| compound | space group | theory | remark | result |
|---|---|---|---|---|
| NaPdIn2 | Fm-3m | r2SCAN meta-GGA | - | conventional cell volume 314.4 Å³; number of atoms in the cell 16 |
| orthorhombic Pb4Sn4Se5STe2 | Fmm2 | BEEF-vdW | - | unit-cell volume 2000 Å³; number of formula units Z 4 |
| trigonal SrMn2Sb2 | P-3m1 | r2SCAN meta-GGA | not the ground state; doubtful: it relaxed to a cell whose proportions differ from the given one's by over 8% | unit-cell volume 145.5 Å³; number of formula units Z 1 |
| tetragonal Zn2SeTe | I-42d | r2SCAN meta-GGA | - | conventional cell volume 408.1 Å³; number of formula units Z 4 |
| rhombohedral Ca2Rh3Zn | R-3m | GGA-PBEsol | - | unit cell volume (hexagonal axes) 311.0 Å³; number of atoms in the cell 18; volume per atom 17.28 Å³ |
| Mg2Al4ZrSiN8 | P1 | r2SCAN meta-GGA | - | unit cell volume (16 atoms) 180.3 Å³; volume per atom 11.27 Å³ |
| YAl2InO6 | R-3 | mBEEF | - | unit cell volume (hexagonal axes) 364.0 Å³; number of formula units Z 3 |
| orthorhombic Rb2CrO4 | Pnma | r2SCAN meta-GGA | - | unit cell volume (Z = 4) 518.3 Å³; volume per atom 18.51 Å³ |
| ScGaHfO5 | Pnnm | r2SCAN meta-GGA | - | cell volume V 468.5 Å³; number of formula units Z 4 |
| PtAs2 | Pa-3 | HSE06+D3 | - | unit cell volume 205.9 Å³; number of formula units Z 4 |
| TaPtCu | Pnma | r2SCAN meta-GGA | - | unit cell volume (Z = 4) 178.8 Å³ |
| monoclinic SrCaCoN2 | C2/m | r2SCAN meta-GGA | - | cell volume (Z = 4) 342.0 Å³; volume per atom 17.10 Å³ |
| InAl5P6 | Cm | GFN1-xTB (tight binding) | - | conventional cell volume 536.1 Å³; number of formula units Z 2 |
| tetragonal FeCoNi | I4mm | PET-OMat-S (machine-learned potential) | - | volume of the conventional unit cell 66.70 Å³; number of atoms in the cell 6 |
| rhombohedral La5Nd2O10 | R-3m | r2SCAN meta-GGA | - | cell volume V (hexagonal axes) 833.9 Å³; number of formula units Z 3 |
| TcBr4 | Pbca | r²SCAN+rVV10 | - | volume of the unit cell (Z = 8) 1149 Å³ |